Simulation summary

compound	space group	case	functional	remark	result
tetragonal Hf1 Sc1 Zr1	I4mm	-	DFT (r2SCAN)	-	unscreened intraband plasma energy 3.60 eV; minimum Drude plasma frequency over polarization directions 3.44 eV; lowest volume plasmon energy Ep 15.44 eV; plasmonic quality factor −ε1/ε2 at 633 nm 0.20; solar absorptivity of the opaque material 39 %; visible transmittance T_vis at a film thickness of 10 nm 32 %
La3CoO6	Cmc21	-	r2SCAN+U	-	one-dimensional rms displacement of La atoms at 298 K 0.075 Å; one-dimensional rms displacement of Co atoms at 298 K 0.077 Å; one-dimensional rms displacement of O atoms at 298 K 0.092 Å
monoclinic As1 Cd1 Ge1 P1	Cc	O-on-P substitution	r2SCAN with HSE06 band edges	-	number of unpaired electrons in the +1 charge state 0.00; number of unpaired electrons in the 0 charge state 1; number of unpaired electrons in the -1 charge state 0.00
hexagonal In1 N1 Zr2(101̄0) slab	P6₃/mmc	-	RPBE	on (10−10), next to Zr	RPBE energy barrier for H₂O dissociation from the molecularly adsorbed state 0.49 eV; RPBE transition-state energy for H₂O dissociation -0.061 eV; final-state energy EFS for H₂O dissociation (adjacent fragments, RPBE) -1.58 eV
tetragonal Ag1 Al1 Sn1 Te4	I4̄	-	r2SCAN+SOC	The undoped crystal's own electrons and holes change the coefficient by 10 μV/K or more up to 10¹⁹ per cm³ at 900 K, and the second set's often at heavier doping and lower temperature too. Those values hang on the gap, and on giving electrons and holes the same relaxation time. r2SCAN usually makes a gap too narrow. HSE06 gives these bands a gap of 0.96 eV	thermopower S (undoped, a direction, 300 K) 313 μV/K; thermopower S (undoped, a direction, 600 K) 61 μV/K; thermopower S (undoped, a direction, 900 K) 12 μV/K; intrinsic Seebeck coefficient along the c axis at 300 K -374 μV/K; intrinsic Seebeck coefficient along the c axis at 600 K -239 μV/K; intrinsic Seebeck coefficient along the c axis at 900 K -167 μV/K
a-B₁₄Fe₆₆Nb₂₀	-	-	DFT (r2SCAN)	a learned potential made the glass	specific heat capacity in the harmonic approximation at 100 K 0.220 J g⁻¹ K⁻¹; specific heat capacity in the harmonic approximation at 150 K 0.299 J g⁻¹ K⁻¹; specific heat capacity in the harmonic approximation at 200 K 0.343 J g⁻¹ K⁻¹; specific heat capacity in the harmonic approximation at 250 K 0.370 J g⁻¹ K⁻¹; specific heat capacity in the harmonic approximation at 300 K 0.388 J g⁻¹ K⁻¹; specific heat capacity in the harmonic approximation at 400 K 0.407 J g⁻¹ K⁻¹
Pb2Pa2O7	Cmmm	-	hybrid DFT (HSE06)	-	V/N 15.4 Å³ per atom
tetragonal Ca2 Co6 P5(103) slab	I4/mmm	terminated by a half layer of Co over a half layer of P, P, a half layer of Co and P	DFT (r2SCAN)	-	surface energy 1.48 J m⁻²
monoclinic As2 O6 Rh1	C2/m	-	DFT (r2SCAN)	-	Vzz at the Rh nucleus -12.5 ×10²¹ V/m²; rhodium electric field gradient (EFG) asymmetry parameter 0.09; Vzz at the As nucleus 3.09 ×10²¹ V/m²; arsenic electric field gradient (EFG) asymmetry parameter 0.74; size of the As NMR quadrupolar coupling CQ 23.3 MHz; highest nuclear quadrupole resonance frequency of arsenic 12.7 MHz
K3Bi2PuSe6	C2/m	-	r2SCAN+rVV10	-	Vzz at the Bi nucleus -3.58 ×10²¹ V/m²; bismuth electric field gradient (EFG) asymmetry parameter 0.04; size of the Bi NMR quadrupolar coupling CQ 36.5 MHz; highest nuclear quadrupole resonance frequency of bismuth 6.09 MHz
monoclinic Ag1 S3 Sr1 Y1	C2/m	-	r2SCAN+SOC	-	undoped Seebeck coefficient at 600 K in the density-of-states scattering model -695 μV/K; undoped Seebeck coefficient at 900 K in the density-of-states scattering model -472 μV/K
tetragonal Ag1 Ca4 Mg1	P4/mmm	-	DFT (r2SCAN)	-	V/N 33.0 Å³ per atom
orthorhombic Al4 Cu1 Mo2 Ni1	Amm2	-	hybrid DFT (HSE06)	-	density of states within about 0.2 eV of the Fermi energy 0.405 states/eV per atom
monoclinic Cl4 Cs1 In1 Zn1	P2₁/m	-	r2SCAN+rVV10	-	elastic tensor component C11 27.1 GPa; elastic tensor component C12 8.7 GPa; elastic tensor component C13 9.6 GPa; elastic tensor component C22 36.4 GPa; elastic tensor component C23 8.5 GPa; elastic tensor component C33 38.8 GPa
cubic Au1 Ba1 Si1	P2₁3	-	DFT (r2SCAN)	-	mean Bader charge on barium atoms 1.26 e; mean Bader charge on gold atoms -1.28 e; mean Bader charge on silicon atoms 0.02 e
tetragonal As1 Ti2(001) slab	I4/mmm	7.0 Å film	DFT (PBEsol)	-	density of states within about 0.2 eV of the Fermi energy 1.291 states/eV per atom